DFT results

## FeO11P3Si (R-3c)
r²SCAN+U results
electron effective mass for density of states calculations: 46 m_e
conduction-band effective DOS at room temperature: 7.7e+21 per cm³
separation between the lowest conduction band and the next one of the same spin: 0.00 eV
effective mass of holes: 19 m_e
density of states effective mass of holes: 14 m_e
effective DOS N_v (T = 300 K): 1.4e+21 per cm³

## K2TmYO4 (P2/m)
r²SCAN results
electron effective mass for density of states calculations: 0.95 m_e
conduction-band effective DOS at room temperature: 2.3e+19 per cm³
energy separation to the next conduction band: 0.05 eV
effective mass of holes: 2.1 m_e
density of states effective mass of holes: 4.3 m_e
effective DOS N_v (T = 300 K): 2.3e+20 per cm³

## O24P6Ti3V2W (R3)
r²SCAN+U results
electron effective mass for density of states calculations: 17 m_e
conduction-band effective DOS at room temperature: 1.8e+21 per cm³
separation between the lowest conduction band and the next one of the same spin: 0.06 eV
energy distance to the bottom of the conduction band of opposite spin: 0.06 eV
density of states effective mass of holes: 11 m_e
effective DOS N_v (T = 300 K): 8.6e+20 per cm³

## Ba2Te3O10 (C2/m)
r²SCAN results
electron effective mass for density of states calculations: 1.4 m_e
conduction-band effective DOS at room temperature: 4.2e+19 per cm³
energy separation to the next conduction band: 0.88 eV
effective mass of holes: 0.94 m_e
density of states effective mass of holes: 1.5 m_e
effective DOS N_v (T = 300 K): 4.7e+19 per cm³

## Ba3Bi2O9Sr (P-3m1)
r²SCAN results
electron effective mass for density of states calculations: 0.26 m_e
conduction-band effective DOS at room temperature: 3.4e+18 per cm³
energy separation to the next conduction band: 4.16 eV
effective mass of holes: 2.6 m_e
density of states effective mass of holes: 6.3 m_e
effective DOS N_v (T = 300 K): 4e+20 per cm³

## KV2AsO8 (C2/m)
r²SCAN results
electron effective mass for density of states calculations: 13 m_e
conduction-band effective DOS at room temperature: 1.2e+21 per cm³
energy separation to the next conduction band: 0.58 eV
effective mass of holes: 3.1 m_e
density of states effective mass of holes: 4.2 m_e
effective DOS N_v (T = 300 K): 2.2e+20 per cm³

## CdI4Li2 (I-4)
r²SCAN+rVV10 results
electron effective mass for density of states calculations: 0.43 m_e
conduction-band effective DOS at room temperature: 7e+18 per cm³
energy separation to the next conduction band: 1.26 eV
effective mass of holes: 1.3 m_e
density of states effective mass of holes: 3.3 m_e
effective DOS N_v (T = 300 K): 1.5e+20 per cm³

## Rb3SbTe6Y2 (C2/m)
r²SCAN+rVV10 results
electron effective mass for density of states calculations: 2.7 m_e
conduction-band effective DOS at room temperature: 1.1e+20 per cm³
energy separation to the next conduction band: 0.08 eV
effective mass of holes: 1.2 m_e
density of states effective mass of holes: 5.3 m_e
effective DOS N_v (T = 300 K): 3.1e+20 per cm³

## RbAuP (Cmce)
r²SCAN+rVV10 results
electron effective mass for density of states calculations: 1.2 m_e
conduction-band effective DOS at room temperature: 3.4e+19 per cm³
energy separation to the next conduction band: 0.12 eV
effective mass of holes: 0.74 m_e
density of states effective mass of holes: 3.8 m_e
effective DOS N_v (T = 300 K): 1.9e+20 per cm³

## Se2Ta3 (Aem2)
r²SCAN+rVV10 results
electron effective mass for density of states calculations: 1.8 m_e
conduction-band effective DOS at room temperature: 5.8e+19 per cm³
energy separation to the next conduction band: 0.02 eV
effective mass of holes: 0.77 m_e
density of states effective mass of holes: 1.9 m_e
effective DOS N_v (T = 300 K): 6.4e+19 per cm³

## Al3EuO8Pb2 (Pn-3m)
r²SCAN results
electron effective mass for density of states calculations: 11 m_e
conduction-band effective DOS at room temperature: 8.8e+20 per cm³
separation between the lowest conduction band and the next one of the same spin: 0.00 eV
energy distance to the bottom of the conduction band of opposite spin: 2.53 eV
effective mass of holes: 24 m_e
density of states effective mass of holes: 11 m_e

## F4O2Rb2U (C2/m)
r²SCAN results
electron effective mass for density of states calculations: 34 m_e
conduction-band effective DOS at room temperature: 5.1e+21 per cm³
energy separation to the next conduction band: 0.31 eV
effective mass of holes: 22 m_e
density of states effective mass of holes: 15 m_e
effective DOS N_v (T = 300 K): 1.5e+21 per cm³

## B3Ga2Li2O9Rb (P2/c)
r²SCAN results
electron effective mass for density of states calculations: 0.52 m_e
conduction-band effective DOS at room temperature: 9.5e+18 per cm³
energy separation to the next conduction band: 0.78 eV
effective mass of holes: 21 m_e
density of states effective mass of holes: 19 m_e
effective DOS N_v (T = 300 K): 2.1e+21 per cm³

## Ge4Se6Si (Cc)
r²SCAN+rVV10 results
electron effective mass for density of states calculations: 4.7 m_e
conduction-band effective DOS at room temperature: 2.6e+20 per cm³
energy separation to the next conduction band: 0.00 eV
effective mass of holes: 0.85 m_e
density of states effective mass of holes: 2.2 m_e
effective DOS N_v (T = 300 K): 8.4e+19 per cm³

## Ag2BaO4Si (I-42m)
r²SCAN results
electron effective mass for density of states calculations: 0.36 m_e
conduction-band effective DOS at room temperature: 5.5e+18 per cm³
energy separation to the next conduction band: 2.66 eV
effective mass of holes: 1.1 m_e
density of states effective mass of holes: 1.1 m_e
effective DOS N_v (T = 300 K): 3e+19 per cm³

## Cs2O12Pu3Sr (R-3m)
r²SCAN results
electron effective mass for density of states calculations: 9.6 m_e
conduction-band effective DOS at room temperature: 7.5e+20 per cm³
separation between the lowest conduction band and the next one of the same spin: 0.00 eV
effective mass of holes: 12 m_e
density of states effective mass of holes: 11 m_e
effective DOS N_v (T = 300 K): 9e+20 per cm³

## Rb3LaPm2S6 (C2/m)
r²SCAN+rVV10 results
electron effective mass for density of states calculations: 1.4 m_e
conduction-band effective DOS at room temperature: 4.1e+19 per cm³
energy separation to the next conduction band: 0.34 eV
effective mass of holes: 1.1 m_e
density of states effective mass of holes: 2.0 m_e
effective DOS N_v (T = 300 K): 7.3e+19 per cm³

## DyHoNa2S4 (P2/m)
r²SCAN results
electron effective mass for density of states calculations: 1.3 m_e
conduction-band effective DOS at room temperature: 3.6e+19 per cm³
energy separation to the next conduction band: 0.01 eV
effective mass of holes: 1.0 m_e
density of states effective mass of holes: 2.0 m_e
effective DOS N_v (T = 300 K): 7e+19 per cm³

## K2Sc2Te6U (C2/m)
r²SCAN+rVV10 results
electron effective mass for density of states calculations: 7.8 m_e
conduction-band effective DOS at room temperature: 5.5e+20 per cm³
separation between the lowest conduction band and the next one of the same spin: 0.04 eV
effective mass of holes: 0.76 m_e
density of states effective mass of holes: 1.2 m_e
effective DOS N_v (T = 300 K): 3.2e+19 per cm³

## Hg2SiO4 (Fddd)
r²SCAN+rVV10 results
electron effective mass for density of states calculations: 0.47 m_e
conduction-band effective DOS at room temperature: 8.1e+18 per cm³
energy separation to the next conduction band: 2.56 eV
effective mass of holes: 2.0 m_e
density of states effective mass of holes: 2.3 m_e
effective DOS N_v (T = 300 K): 9e+19 per cm³

## AgGe2S6Y (C2/c)
r²SCAN results
electron effective mass for density of states calculations: 2.1 m_e
conduction-band effective DOS at room temperature: 7.6e+19 per cm³
energy separation to the next conduction band: 0.03 eV
effective mass of holes: 2.2 m_e
density of states effective mass of holes: 3.9 m_e
effective DOS N_v (T = 300 K): 1.9e+20 per cm³

## Ac2NpRb2S6 (C2/m)
r²SCAN+rVV10 results
electron effective mass for density of states calculations: 8.5 m_e
conduction-band effective DOS at room temperature: 6.2e+20 per cm³
separation between the lowest conduction band and the next one of the same spin: 0.00 eV
energy distance to the bottom of the conduction band of opposite spin: 0.62 eV
effective mass of holes: 5.8 m_e
density of states effective mass of holes: 6.1 m_e

## calcium-ferrite-type CaCo2O4
r²SCAN+U results
electron effective mass for density of states calculations: 3.6 m_e
conduction-band effective DOS at room temperature: 1.7e+20 per cm³
energy separation to the next conduction band: 0.00 eV
effective mass of holes: 5.8 m_e
density of states effective mass of holes: 4.9 m_e
effective DOS N_v (T = 300 K): 2.7e+20 per cm³

## Rb3TlNp2Se6 (C2/m)
r²SCAN+rVV10 results
electron effective mass for density of states calculations: 13 m_e
conduction-band effective DOS at room temperature: 1.2e+21 per cm³
separation between the lowest conduction band and the next one of the same spin: 0.05 eV
effective mass of holes: 1.8 m_e
density of states effective mass of holes: 2.2 m_e
effective DOS N_v (T = 300 K): 8.2e+19 per cm³